Computed values

| crystal | symmetry | case | theory | remark | result |
|---|---|---|---|---|---|
| MoGd6O12 | R-3 | - | DFT-r2SCAN | - | elastic constant C15 4.3 GPa |
| Al5Au3Mg2 | Cmc21 | - | DFT-r2SCAN | - | calculated Eg 0.00 eV |
| half-Heusler BiPdHo | - | Sn incorporated on the Bi sublattice (SnBi) | DFT-HSE06 | 4f levels left out | (0/-) acceptor level above the valence band 0.00 eV; (0/-) acceptor level below the conduction band 0.14 eV |
| FeSn2C6N6 | P-3 | - | r2SCAN+rVV10 | - | u_rms,∥c(Fe, 298 K) 0.105 Å; root-mean-square displacement of iron perpendicular to the c axis at 298 K 0.094 Å; u_rms,∥c(Sn, 298 K) 0.117 Å; root-mean-square displacement of tin perpendicular to the c axis at 298 K 0.112 Å; u_rms,∥c(C, 298 K) 0.120 Å; root-mean-square displacement of carbon perpendicular to the c axis at 298 K 0.109 Å |
| Sn7AuHf10 | P-31m | - | DFT-r2SCAN | - | mean Hf Bader volume 16.8 Å3; mean Au Bader volume 24.0 Å3; mean Sn Bader volume 27.3 Å3 |
| cubic gallium antimonide | - | pair made of a Ga antisite on the Sb site and a H interstitial (Ga(Sb)–H(i)) | DFT-HSE06 | - | total magnetic moment in charge state -1 0 μ_B |
| Zn4Au4Zr3 | Immm | - | DFT-r2SCAN | - | CIE 1976 lightness 82; a* value -1; b* 3; CIELAB chroma C* 3 |
| Li4BH10N3 | I213 | - | DFT-r2SCAN | signs depend on the cell's orientation | nonlinear optical coefficient d14 0.02 pm/V |
| Nb3Ta2O12 | Pbcn | - | DFT-r2SCAN | - | DOS at EF 0.32 per eV per atom |
| InAl2P3 | P6322 | -3.6% biaxial strain parallel to (10-10) | DFT-r2SCAN | - | V/N 17.2 Å³/atom |
| AlInP2 (112) [zincblende (110)] deposited on Ag5SbS4 (010) | - | - | r2SCAN+rVV10 with HSE06 band edges | - | valence band lineup (AlInP2 measured from Ag5SbS4) -0.02 eV; conduction band lineup (AlInP2 measured from Ag5SbS4) 0.68 eV |
| Rh6MnSiAs3 | P-6m2 | - | DFT-r2SCAN | - | ρλ figure of merit along the worst transport axis 20.1 ×10⁻¹⁶ Ω m²; degree of transport spin polarisation 1 % |
| La8P3Se4S | R-3m | - | r2SCAN+rVV10 | - | ε′(633 nm) 2.5; dielectric loss factor ε″ at 633 nm wavelength 1.3 |
| TiCsI2Cl | Cmcm | - | r2SCAN+U+rVV10 | - | total magnetic moment per atom 0.00 μB per atom |
| TbS2 | P21/c | - | r2SCAN + SOC | The undoped crystal's own electrons and holes change the coefficient by 10 μV/K or more up to 10¹⁸ per cm³ at 600 K and up to 10¹⁹ at 900 K, and the second set's often at heavier doping and lower temperature too. Those values hang on the gap, and on giving electrons and holes the same relaxation time. r2SCAN usually makes a gap too narrow. In the DFT code and without spin-orbit coupling, HSE06 gives these bands a gap of 1.06 eV | intrinsic Seebeck coefficient at 600 K 100 uV/K; intrinsic Seebeck coefficient at 900 K 86 uV/K |
| ZnAuNi | P21/m | - | DFT-r2SCAN | - | CIE 1976 lightness 82; a* value -2; b* 3; CIELAB chroma C* 4 |
| Bi2GaY5 | Pnma | - | r2SCAN+rVV10 | - | spontaneous magnetization 0.098 T; spin polarization at the Fermi level 41 % |
| Ta2WB2 | - | (100) film, about 12 Å thick (on the ordered crystal's own axes) | HSE12s | - | calculated Eg 0.00 eV |
| Y2AgSn | P21/m | - | DFT-r2SCAN | - | Y-projected spin moment magnitude from a calculation with spin-orbit coupling 0.16 μ_B; total spin moment (SOC included) 0.85 μB per formula unit |
| NbCdO3 | R-3 | - | DFT-PBEsol | - | calculated density 5.781 g/cm3; average distance from each atom to its closest neighbor 2.003 Å; unit cell dimension a 5.259 Å; lattice parameter c 18.23 Å; mean Cd-site bond distance (CN = 3) 2.387 Å |
| AgSc8 | I4/mmm | - | DFT-r2SCAN | - | E_form 0.03 eV atom⁻¹ |
| Li2Cu3(SeO3)2(SeO4)2 | C2/c | at 600 K | DFT-r2SCAN | - | κL 1.2 W/m-K; lattice thermal conductivity κ_pure of isotopically pure material 1.2 W/m-K; κ_lat (grain size 100 nm) 1.1 W/m-K; thermal diffusivity due to phonons 0.40 mm²/s; volumetric heat capacity at constant volume 2.96 MJ/(m³ K); heat-capacity-weighted mean anharmonic linewidth relative to frequency (%) 6.0 |
| InPtTe4 | C2/m | - | r2SCAN+rVV10 | - | calculated Eg 0.00 eV |
| Fe2MnCr | Immm | - | DFT-r2SCAN | - | CIE 1976 lightness 81; a* value -1; b* 5; CIELAB chroma C* 5 |
| marcasite-type OsAs2 | - | - | DFT-r2SCAN | - | energy separation between the two highest valence bands 0.00 eV |
| ZrGeSeS3 | Cmc21 | at 600 K | r2SCAN+rVV10 | - | median heat-carrier MFP 23 nm; median group speed of heat-conducting phonon modes 2.3 km s⁻¹; median τph (heat carriers) 8.8 ps |
| In4Pd15Y | P4/mmm | - | DFT-r2SCAN | - | orbital-resolved DOS at EF for Y 4d (eV⁻¹ per Y atom) 0.38; orbital-resolved DOS at EF for Pd 4d (eV⁻¹ per Pd atom) 0.67; orbital-resolved DOS at EF for In 5s (eV⁻¹ per In atom) 0.19; orbital-resolved DOS at EF for In 5p (eV⁻¹ per In atom) 0.16 |
| Sr3Ge2N2 | P21/m | - | DFT-r2SCAN | - | ħω_p (intraband, unscreened) 2.29 eV; lowest of the three principal unscreened plasma energies 0.50 eV; lowest plasmon energy 1.32 eV; onset of interband transitions 1.71 eV; transparency bandwidth above the plasmon resonance 0.39 eV; fraction of incident sunlight absorbed by an opaque specimen 69 % |
| K3CrO6H6 | R-3c | - | r2SCAN+U | - | TN 1.5 K; MFA critical temperature Tc 4.5 K; θCW -4.3 K; energy width of the spin-wave spectrum 0.79 meV; speed of the fastest magnons 0.63 km s⁻¹; spin-wave velocity along the slowest direction 0.12 km s⁻¹ |
| Ga2Ag4Sr3 | C2/m | - | DFT-r2SCAN | - | ε′(633 nm) -8.4; dielectric loss factor ε″ at 633 nm wavelength 14 |
| ScIn3 on GaN(0001) | - | - | DFT-r2SCAN | - | interface energy 0.74 J/m2 |
| AlInHf4 | C2/m | - | DFT-r2SCAN | - | number of 5d electrons per hafnium atom in filled states 3.1; centre of gravity of the occupied Hf 5d states with respect to the Fermi energy -1.53 eV; number of 5s electrons per indium atom in filled states 1.0; centre of gravity of the occupied In 5s states with respect to the Fermi energy -6.30 eV; number of 5p electrons per indium atom in filled states 2.3; centre of gravity of the occupied In 5p states with respect to the Fermi energy -2.75 eV |